First-principles data

Formula	Space group	Method	Remark	Result
Y6TeSe5	#12	r²SCAN+rVV10	-	hull distance 28 meV atom⁻¹; atomisation energy per atom 5.46 eV/atom; electronic DOS g(E_F) 0.42 per eV per atom; band value of the electronic specific heat coefficient 11.8 mJ/(mol K²); crystallographic density D_x 5.95 g/cm³; heat of formation with spin-orbit effects included -1.947 eV/atom
TiMoGe4	Cmmm	r²SCAN	-	hull distance 123 meV atom⁻¹; atomisation energy per atom 4.48 eV/atom; electronic DOS g(E_F) 0.38 per eV per atom; band value of the electronic specific heat coefficient 5.34 mJ/(mol K²); crystallographic density D_x 7.79 g/cm³
zinc-blende BeSe	F-43m	r²SCAN	-	mean coefficient of linear thermal expansion at T = 300 K 7.025 ppm/K; Grüneisen constant γ at 300 K 0.887; Cp (300 K) 39.86 J/(mol K); absolute entropy at 298.15 K 42.68 J/(mol K)
AgIn2 with 2 of 8 Ag atoms replaced by Co and 2 of 16 In atoms by Bi	-	r²SCAN	it fails the test of stability	(V_compound − V_elements)/V_elements -6.66 %; ΔH_f 0.0160 eV/atom; reaction energy for formation from competing phases 0.053 eV/atom
ordered Mg0.5Zn0.5Cu	#225	GGA-PBEsol	-	lowest ω_opt(Γ) (< 0 if imaginary) 125.8 1/cm; mean coefficient of linear thermal expansion at T = 300 K 21.40 ppm/K; Grüneisen constant γ at 300 K 2.271; Cp (300 K) 49.28 J/(mol K); absolute entropy at 298.15 K 70.42 J/(mol K)
Hf6Rh5Pd	#71	r²SCAN	-	hull distance 69 meV atom⁻¹; atomisation energy per atom 6.62 eV/atom; electronic DOS g(E_F) 0.65 per eV per atom; band value of the electronic specific heat coefficient 18.5 mJ/(mol K²); crystallographic density D_x 13.45 g/cm³; heat of formation with spin-orbit effects included -0.839 eV/atom
Mo2VSe2Te4	#156	PBEsol+DMFT	-	Sommerfeld coefficient γ 22.068 mJ/(mol K²)
Hg6As2BrCl2	#2	r²SCAN+rVV10	-	hull distance 92 meV atom⁻¹; atomisation energy per atom 1.62 eV/atom; electronic DOS g(E_F) 0.07 per eV per atom; band value of the electronic specific heat coefficient 1.8 mJ/(mol K²); crystallographic density D_x 8.26 g/cm³; heat of formation with spin-orbit effects included -0.278 eV/atom
TiSeSN3Cl2	P-1	PBEsol+DMFT	-	Sommerfeld coefficient γ 2.784 mJ/(mol K²)
CoPd4Pt5	#123	r²SCAN	-	hull distance 10 meV atom⁻¹; atomisation energy per atom 5.02 eV/atom; electronic DOS g(E_F) 1.32 per eV per atom; band value of the electronic specific heat coefficient 31.1 mJ/(mol K²); crystallographic density D_x 16.45 g/cm³; heat of formation with spin-orbit effects included -0.070 eV/atom
Mg2Si2P3As	#5	GGA-PBEsol	-	lowest ω_opt(Γ) (< 0 if imaginary) 98.32 1/cm; mean coefficient of linear thermal expansion at T = 300 K 2.597 ppm/K; Grüneisen constant γ at 300 K 0.333; Cp (300 K) 169.92 J/(mol K); absolute entropy at 298.15 K 196.08 J/(mol K)
MgTiIr2	#225	PET-OMAD-S (machine-learned potential)	-	lowest ω_opt(Γ) (< 0 if imaginary) 165.6 1/cm; mean coefficient of linear thermal expansion at T = 300 K 7.964 ppm/K; Grüneisen constant γ at 300 K 1.867; Cp (300 K) 91.44 J/(mol K); absolute entropy at 298.15 K 113.36 J/(mol K)
Ti5S8	Cm	r²SCAN+rVV10	-	hull distance 41 meV atom⁻¹; atomisation energy per atom 5.38 eV/atom; electronic DOS g(E_F) 0.47 per eV per atom; band value of the electronic specific heat coefficient 14.3 mJ/(mol K²); crystallographic density D_x 3.50 g/cm³
Ba2CoAuN	#123	r²SCAN	-	hull distance 35 meV atom⁻¹; atomisation energy per atom 4.02 eV/atom; electronic DOS g(E_F) 0.44 per eV per atom; band value of the electronic specific heat coefficient 5.15 mJ/(mol K²); crystallographic density D_x 7.59 g/cm³; heat of formation with spin-orbit effects included -0.607 eV/atom
amorphous Al92Sc8 oxide	-	r²SCAN+rVV10	a learned potential made the glass	vibrational entropy (300 K) 1.60 k_B per atom; ZPE 89.8 meV atom⁻¹
CrPSe4	#12	r²SCAN+rVV10	-	constant-volume heat capacity (Cv, 50 K) 43.8 J/(mol K); constant-volume heat capacity (Cv, 100 K) 87.0 J/(mol K); constant-volume heat capacity (Cv, 200 K) 123.6 J/(mol K); constant-volume heat capacity (Cv, 298 K) 136.2 J/(mol K); constant-volume heat capacity (Cv, 600 K) 145.8 J/(mol K); constant-volume heat capacity (Cv, 1000 K) 148.2 J/(mol K)